First-principles data

Formula	Space group	Theory	Result
Sr2S3	#2	PET-MAD-S 1.6 (machine-learned potential)	volume of the conventional unit cell 131.4 Å³; number of atoms in the cell 5
MgS	P42/mnm	DFT (LDA)	unit cell volume 182.3 Å³; number of atoms in the cell 8; volume per atom 22.79 Å³
Mg3ZnS4	P-43m	DFT-PBEsol	unit cell volume (8 atoms) 173.4 Å³
CsScTe2	R3m	vdW-DF3-opt1	cell volume V (hexagonal axes) 416.4 Å³; number of formula units Z 3
L12 CrCo3	Pm-3m	DFT-r2SCAN	cell volume (Z = 1) 43.41 Å³; volume per atom 10.85 Å³
CdHgZnSe3	#156	DFT-PBEsol	conventional cell volume (Z = 1) 158.4 Å³
Sr2TiGeO6	#225	DFT-r2SCAN	volume of the conventional unit cell 457.3 Å³; number of formula units Z 4
BaGe2F6	Immm	PET-MAD-S 1.6 (machine-learned potential)	volume of the conventional unit cell 301.2 Å³; number of atoms in the cell 18
La5AsP3Sb	#8	MACE-MPA-0 (machine-learned potential)	unit cell volume 590.5 Å³; number of atoms in the cell 20; volume per atom 29.53 Å³
ScInGa2O6	#146	DFT-PBEsol	unit cell volume (hexagonal axes) 325.4 Å³; number of formula units Z 3
LiGaSi2Se6	#9	HSEsol	volume of the unit cell (Z = 4) 1002 Å³; volume per atom 25.05 Å³
Pt3SnSb2	#63	SOGGA11	volume of the conventional unit cell 494.5 Å³; number of formula units Z 4